First-principles data

* monoclinic MgCd2Zn3Se6 (Cm): LDA calculated widest gap near the Fermi level 0.827 eV, calculated gap between filled and empty levels 0.827 eV
* orthorhombic LiBaLuSe3 (Cmcm): r2SCAN+rVV10 shifted to the HSE06 gap calculated onset above band gap 0.64 eV, onset of direct absorption at 10 per μm 4.00 eV, direct absorption at 589 nm 0.00 per μm, efficiency of an ideal solar cell 0.5 μm thick by direct absorption 4.8 %
* interface between OsRu and a-Al2O3: r2SCAN (remark: a learned potential made the glass; this method failed a lab check: effective work function on HfO₂) effective work function 4.627 eV
* trigonal Ba13Au14As14 (01-11) surface (P-3): r2SCAN work function 3.49 eV
* orthorhombic Y6RuRh5 (Cmmm): r2SCAN resistivity times mean free path along worst axis 17.4 ×10⁻¹⁶ Ω m²
* CsRb3Tl2Ag2Te4 (Pm): PBE0-1/3 calculated smallest direct gap 3.246 eV, shear modulus (Hill average) 6.79 GPa, Young's modulus (Hill average) 17.99 GPa, Poisson's ratio (Hill average) 0.325, longitudinal speed of sound in a polycrystal 2.214 km/s, transverse speed of sound in a polycrystal 1.128 km/s
* CdZn6Te7 (R3m): Stillinger-Weber (force field) elastic constant C44 17.69 GPa, Poisson's ratio (Hill average) 0.323, longitudinal speed of sound in a polycrystal 3.686 km/s, transverse speed of sound in a polycrystal 1.886 km/s, elastic Debye temperature 204.4 K
* tetragonal NbAu4 (I4/m): WC density of states within about 0.2 eV of the Fermi level 0.921 states/eV per atom
* trigonal HfTiAsP (P-3m1): r2SCAN reflectance (450 nm) 44 %, reflectance (550 nm) 47 %, reflectance (633 nm) 51 %, reflectance (650 nm) 51 %
* zinc-blende ZnS (F-43m), Cl on S's site next to a vacancy of Zn: HSE06 metastable transition level above valence band (0/-1) 0.50 eV, metastable transition level below conduction band (0/-1) 2.88 eV
* trigonal Ti3VC2Sn2 (P3m1): r2SCAN phonon-limited resistivity at 300 K 23.0 μΩ cm
* hexagonal Mg9Si5 (P63/m), magnesium 2p core state, reference: magnesium, in space group 194: r2SCAN binding energy from the valence band top 50.02 eV, initial state part of the shift 0.15 eV
* Fd-3m ZrMo2(100) on Fm-3m MgSe(100): r2SCAN+rVV10 with HSE06 band edges (remark: this method failed a lab check: a barrier's change between two metals on one substrate) electron barrier 0.68 eV, hole barrier 1.86 eV
* monoclinic Rb2PbUTe4 (P2/m): r2SCAN+rVV10 volume 38.8 Å³/atom
* monoclinic Cu2SiS3, silicon monovacancy (V_Si), in the growth that favours it most: r2SCAN with HSE06 band edges formation energy with Fermi level at valence band top (charge -4) 9.28 eV
* Sc6PtCu5 (Cmmm), (010) surface, 6.8 Å film: rMS-RPBEl work function 3.35 eV
* orthorhombic SrTa2O6 (Pnma), at 600 K: r2SCAN lattice thermal conductivity 2.9 W/(m K), isotopically pure lattice thermal conductivity 2.9 W/(m K), lattice thermal conductivity in 100 nm grains 2.6 W/(m K), lattice thermal diffusivity 0.98 mm²/s, isochoric heat capacity 2.91 MJ/(m³ K), heat capacity weighted anharmonic linewidth percent of frequency 4.7
* SrNbO3 (Imma): r2SCAN density 5.79 g/cm³
* Sb3Te (Cmcm): r2SCAN+rVV10 resistivity times mean free path along worst axis 14.9 ×10⁻¹⁶ Ω m²
* cubic VMnFeGa (P-43m): PBEsol+DMFT largest lasting moment of a d shell in the paramagnet 0.693 μB, largest instantaneous moment of a d shell 2.057 μB, mass enhancement of the quasiparticles 1.628
* tetragonal K2VO(P2O7) (P4bm): HSE06 electronic permittivity 2.51, refractive index 1.58, birefringence 0.061, reflectance below the gap 0.051, electronic polarisability 14.8 Å³ per formula unit
* orthorhombic YMoN3 (Ama2): r2SCAN nearest neighbours (Mo–N) 1.78 Å, nearest neighbours (Y–N) 2.32 Å
* cubic Sc6Zn23Ge (Fm-3m): r2SCAN formation energy -0.35 eV/atom
* tetragonal SrCu2(BO3)2 (I-42m), at 300 K: r2SCAN median speed (heat carriers) 2.5 km/s
* wurtz-kesterite Ag2ZnSiS4: r2SCAN highest mode slope 7.0 cm-1/GPa, highest mode Gruneisen parameter 0.90, least Gruneisen parameter of modes from 50 cm-1 0.1, bulk modulus 67 GPa
* amorphous aluminum calcium silicon oxide (Al0.53Ca0.29Si0.18O1.445): r2SCAN (remark: a learned potential made the glass) static dielectric constant 8.605
* MnFe3Sn2(PO4)6 (R3): r2SCAN+U gap slope with pressure 12.9 meV/GPa, calculated gap slope with log volume -1.71 eV, log moment slope with log volume 0.01, hydrostatic bulk modulus 132 GPa
* Fd-3m MgAl2O4(100) on Fm-3m VN(100): r2SCAN+rVV10 (remark: this method missed its lab check) static permittivity of the film along the normal 7.97
* rhombohedral ScI3 (R-3): LDA (remark: without LO-TO splitting) highest zone-center phonon frequency 264 cm-1
* monoclinic WO3 (P21/c), holes: r2SCAN with spin–orbit coupling Seebeck coefficient at 900 K (doping 1e+18 per cm³) 865 μV/K, Seebeck coefficient at 900 K (doping 1e+19 per cm³) 667 μV/K, Seebeck coefficient at 900 K (doping 1e+20 per cm³) 469 μV/K, Seebeck coefficient at 900 K (doping 1e+21 per cm³) 272 μV/K
* P-3m1 ZrS2(0001) on F-43m SiC(110), fit 3: r2SCAN+rVV10 with HSE06 band edges valence offset (film less substrate) 0.703 eV, conduction offset (film less substrate) 0.150 eV
* tetragonal ScZn2Ga (P4/mmm): r2SCAN quadrupole coupling size (Zn) 7.55 MHz, highest NQR line (Zn) 2.26 MHz, field gradient Vzz (Ga) 7.16 ×10²¹ V/m², field gradient's asymmetry (Ga) 0.00, quadrupole coupling size (Ga) 29.6 MHz, highest NQR line (Ga) 14.8 MHz